W2Ru (space group P4/mmm) by PBEsol+DMFT → Sommerfeld parameter γ 9.666 mJ/(mol K²)
orthorhombic Al1 Pd1 Rh1 Zn1 (space group Imm2) by PBEsol+DMFT → Sommerfeld parameter γ 3.968 mJ/(mol K²)
trigonal Ir4 Si5 V1 (space group P3m1) by PBEsol+DMFT → Sommerfeld parameter γ 9.96 mJ/(mol K²)
Ni3AgSn2Sb (space group Cm), +1.5% biaxial strain in the (100) plane by PBEsol+DMFT → Sommerfeld parameter γ 8.883 mJ/(mol K²)
Ti2V3CN4 (space group P-6m2), on the lattice of Ti2Nb3CN4 by PBEsol+DMFT → Sommerfeld parameter γ 24.58 mJ/(mol K²)
hexagonal As1 Rh1 Ti1 (space group P-62m), (10-10) surface, 5.6 Å slab by PBEsol+DMFT → Sommerfeld parameter γ 12.318 mJ/(mol K²)
hexagonal Al3 B1 Co6 Y2 (space group P-6m2), using the Y2Ir6Al3B cell parameters by PBEsol+DMFT → Sommerfeld parameter γ 46.66 mJ/(mol K²)
cubic Ir7 Rh1 (space group Fm-3m) by PBEsol+DMFT → Sommerfeld parameter γ 21.040 mJ/(mol K²)
tetragonal Ga10 La2 Ni1 (space group I4/mmm), biaxially strained by +2% in the (100) plane by PBEsol+DMFT (remark: doubtful: the k-mesh, or the interpolation on it, may be too coarse) → Sommerfeld parameter γ 8.11 mJ/(mol K²)
cubic Ni1 Pd1 Sb1 (space group F-43m), using the AuNiSb cell parameters by PBEsol+DMFT → Sommerfeld parameter γ 6.108 mJ/(mol K²)
monoclinic S3 Se1 Sn1 Ti1 (space group Pm) by PBEsol+DMFT → Sommerfeld parameter γ 1.692 mJ/(mol K²)
tetragonal C1 Cr1 Ti1 (space group P4/nmm) by PBEsol+DMFT → Sommerfeld parameter γ 2.484 mJ/(mol K²)
tetragonal Au1 Ni2 S4 V1 (space group P-42m), using the AgNi2VS4 cell parameters by PBEsol+DMFT → Sommerfeld parameter γ 65.424 mJ/(mol K²)
tetragonal Co2 Mg2 Si1 (space group P4/mbm) by PBEsol+DMFT → Sommerfeld parameter γ 14.055 mJ/(mol K²)
trigonal Mo1 Se8 Sn3 (space group P-3m1) by PBEsol+DMFT → Sommerfeld parameter γ 9.49 mJ/(mol K²)
rhombohedral Au1 Ni1 Y1 Zn1 (space group R3m), biaxially strained by +0.75% in the (0001) plane by PBEsol+DMFT → Sommerfeld parameter γ 6.020 mJ/(mol K²)
monoclinic Ge3 La3 Ru2 (space group C2/m) by PBEsol+DMFT → Sommerfeld parameter γ 11.824 mJ/(mol K²)
monoclinic Hf2 Se10 Ti2 V1 (space group C2/m), ultrathin sheet, number of layers: 1 by PBEsol+DMFT → Sommerfeld parameter γ 54.21 mJ/(mol K²)
orthorhombic Ge2 Mo1 Si2 Ti1 (space group Amm2) by PBEsol+DMFT → Sommerfeld parameter γ 6.276 mJ/(mol K²)
tetragonal Co3 Nb2 Ru1 Si4 (space group P-4m2), pressurized to 15 GPa by PBEsol+DMFT → Sommerfeld parameter γ 10.21 mJ/(mol K²)
cubic In2 Pd1 Rh1 (space group Fm-3m), using the PdNiIn2 cell parameters by PBEsol+DMFT → Sommerfeld parameter γ 4.744 mJ/(mol K²)
Ti3IrCo2 (space group P-3m1) by PBEsol+DMFT → Sommerfeld parameter γ 39.108 mJ/(mol K²)
hexagonal NbB2, sheared by +4.5% between the [11-20] and [0001] axes by PBEsol+DMFT → Sommerfeld parameter γ 2.538 mJ/(mol K²) [experiment: unstrained NbB2 (P6/mmm): Sommerfeld coefficient 2.331 mJ/(mol K²)]
hexagonal Cu1 Ni5 (space group P-6m2) by PBEsol+DMFT → Sommerfeld parameter γ 138.90 mJ/(mol K²)
Ta2V3Re (space group R-3m) by PBEsol+DMFT → Sommerfeld parameter γ 7.086 mJ/(mol K²)
CaLaRu2Sn2 (space group P4mm) by PBEsol+DMFT → Sommerfeld parameter γ 9.450 mJ/(mol K²)
fluorite-type CoSi2 by PBEsol+DMFT → Sommerfeld parameter γ 2.610 mJ/(mol K²) [experiment: Sommerfeld coefficient 3.69 mJ/(mol K²) (low-temperature specific heat)]
Ni3Ge2 (space group R-3m) by PBEsol+DMFT → Sommerfeld parameter γ 8.735 mJ/(mol K²)
trigonal Ca1 Co2 Mg1 Si2 (space group P-3m1) by PBEsol+DMFT → Sommerfeld parameter γ 17.832 mJ/(mol K²)
monoclinic Co1 Ni1 Zr2 (space group P2_1/m) by PBEsol+DMFT → Sommerfeld parameter γ 9.656 mJ/(mol K²)
orthorhombic La6 N6 Ni4 P3 Sb1 (space group Amm2) by PBEsol+DMFT → Sommerfeld parameter γ 11.72 mJ/(mol K²)
rhombohedral B1 C3 V6 (space group R3), using the V6C3N cell parameters by PBEsol+DMFT → Sommerfeld parameter γ 16.25 mJ/(mol K²)